First-principles data

Q: What does r²SCAN give for SrHg<sub>2</sub> [P6/mmm]?
A: The nearest neighbours (Hg–Hg) is 2.91 Å and the nearest neighbours (Sr–Hg) is 3.50 Å.